HSE06 hybrid DFT run on AlHgSc2 (space group P4/mmm) finished: volume of the unit cell (4 atoms) = 81.89 Å³
r2SCAN meta-GGA run on Zn2Mg2CdSe5 (space group R3m) finished: volume of the unit cell (hexagonal axes, 30 atoms) = 759.4 Å³
r2SCAN meta-GGA run on Hg3K (space group Pm-3m) finished: volume of the unit cell (4 atoms) = 119.3 Å³
r2SCAN meta-GGA run on Cr2ZnC (space group P63/mmc) finished: volume of the unit cell (Z = 2) = 90.40 Å³
r2SCAN meta-GGA run on CoTi6Se2 (space group P-62m) finished: volume of the unit cell (Z = 1) = 138.7 Å³
r2SCAN meta-GGA run on ZnBr2 (zinc dibromide) (space group I41/acd) finished: volume of the unit cell = 2988 Å³, number of formula units Z = 32, volume per atom = 31.12 Å³
HISS run on K2NiF4-type NiLa2O4 finished: volume of the unit cell (Z = 2) = 186.5 Å³
r2SCAN meta-GGA run on Ta3KS6 (space group P-62m) finished: volume of the unit cell = 238.6 Å³, number of atoms in the cell = 10, volume per atom = 23.86 Å³
AM05 run on V3Nb2Al (space group P4/mmm) finished: volume of the unit cell (6 atoms) = 89.38 Å³
SCAN+rVV10 run on Zn2CdS2Se (space group Imm2) finished: volume of the unit cell (Z = 2) = 264.1 Å³
r2SCAN+rVV10 run on SBr4 (sulfur tetrabromide) (space group P213) finished: volume of the unit cell (Z = 4) = 652.8 Å³
MACE-MPA-0 (machine-learned potential) run on TlYGe2N4 (space group I-4) finished: volume of the unit cell = 234.9 Å³, number of formula units Z = 2
PET-OMat-S+D3(BJ) (machine-learned potential) run on C6H6BIO2 (space group P-1) finished: volume of the unit cell = 373.6 Å³, number of atoms in the cell = 32
DFT-LDA run on W3Te4 (space group P63/m) finished: volume of the unit cell = 320.6 Å³, number of atoms in the cell = 14
TM run on AuMn4Ta (space group F-43m) finished: volume of the unit cell = 304.4 Å³, number of formula units Z = 4
PET-MAD-S 1.6 (machine-learned potential) run on TiGe2 (titanium digermanide) (space group I4/mmm) finished: volume of the unit cell = 95.12 Å³, number of formula units Z = 2